Calculated properties

Compound	Space group	Method	Energy of the cheapest swap of two unlike atoms [eV]
ScInTe$_2$	R$\bar{3}$m, No. 166	r²SCAN+rVV10	1.57